| compound | space group | functional | result | expt. |
|---|---|---|---|---|
| intermetallic LaNbRh2Bi2 | Pmn2_1 | r²SCAN | energy above hull (E_hull) 67 meV/atom; E_coh 4.94 eV/atom; density 9.98 g/cm3; formation energy with SOC -0.598 eV/atom | - |
| chromium titanium sulfide (CrTi3S6) | P-31c | r²SCAN | intraband plasma frequency 2.01 eV; RMS Fermi velocity 2.64 ×10⁵ m/s; bulk resistivity × electron mean free path 33.4 ×10⁻¹⁶ Ω m²; min. plasma freq. 0.93 eV; maximum Drude plasma frequency 2.37 eV; product of resistivity and electron mean free path along the most favourable axis 24.4 ×10⁻¹⁶ Ω m² | - |
| CrS (chromium(II) sulfide) | C2/c | PBEsol | formation enthalpy -0.56 eV/atom | formation enthalpy -155.6 kJ/mol, or -0.8063 eV/atom (monoclinic, 298 K) |
| RbCO3 | C2/c | r²SCAN | K/G 3.08; longitudinal speed of sound 3.53 km s⁻¹; speed of sound (transverse waves) 1.68 km s⁻¹; Debye-averaged speed of sound 1.89 km s⁻¹; θD 226 K; κph,min 0.62 W/(m·K) | - |